Simulation summary

r²SCAN gives iron mercury thiocyanate (HgFe(SCN)4) (I-4, no. 82) a phonon cutoff frequency of 2178 1/cm, a highest zone-center longitudinal optical phonon frequency of 2173 1/cm, a mean phonon frequency of 458 1/cm, a Debye temperature from the mean phonon frequency of 879 K, a max. phononic bandgap width of 1296 1/cm and a vibrational zero-point energy of 85.2 meV atom⁻¹. r2SCAN+rVV10 with HSE06 band edges gives a bilayer with HfSeS on top of MoTe2 a conduction band offset ΔE_c (positive if lower in MoTe2) of -0.936 eV. r²SCAN gives the HfSn/SiGe (110) contact an interfacial energy σ of 0.12 J/m². r2SCAN+rVV10 with HSE06 band edges predicts that Cl_{Br} in CsNb4Br11 (Pmma, no. 51) (site 4j at 0.09 0.5 0.22, in the growth that favours it most) has an energy of defect formation with the Fermi level at the gap centre of 0.09 eV. r2SCAN shifted to the HSE06 gap gives Ag2SeF6 (C2/m, no. 12) a long-wavelength refractive index of 1.82, an ion-clamped dielectric constant of 3.32, an index of refraction n for 589 nm light of 1.87, a long-wavelength Δn of 0.039, a birefringence Δn at 589 nm of 0.041 and an Abbe number of 23. r²SCAN gives the (10-11) facet of Y3Ag2Al7 (R-3m, no. 166) (outermost layer half a layer of Y, subsurface Al) an outward relaxation of surface Y atoms relative to the slab center of -0.41 angstrom. r²SCAN gives Y8C3O (R-3m, no. 166) a transition temperature T_c calculated with μ* set to 0.10 of 0.00 K and a transition temperature T_c calculated with μ* set to 0.16 of 0.00 K. DD-RSH-CAM predicts that H_{i} in As2SeS2 (P2_1/c, no. 14) has a charge-state transition level (+1/-1) referenced to the VBM of 1.50 eV and a charge-state transition level (+1/-1) under the CBM of 0.45 eV. PET-MAD-S 1.6 (machine-learned potential) gives ordered ZnS0.5Se0.25Te0.25 (P3m1, no. 156) a Voigt–Reuss–Hill shear modulus of 29.85 GPa, a modulus of elasticity (Hill average) of 77.28 GPa, an elastic stiffness constant C11 of 103.8 GPa, an elastic stiffness constant C12 of 44.61 GPa, an elastic stiffness constant C13 of 36.07 GPa and an elastic stiffness constant C33 of 124.1 GPa. r2SCAN+U gives MnCrVO6 (P-1) a magnetic moment of 0.00 μB per atom. r²SCAN predicts that Ta4VB6 (Cmmm, no. 65) has a bulk modulus of 297 GPa. an independent-particle absorption spectrum (r2SCAN+rVV10, shifted to HSE06's gap) predicts that Mg3CdSe4 (P-43m) (gap: HSE06, wavelength: 589, thickness: 500) has a computed offset of the absorption edge above E_g of 0.02 eV, an index of refraction n for 589 nm light of 2.28 and a birefringence Δn at 589 nm of 0.000.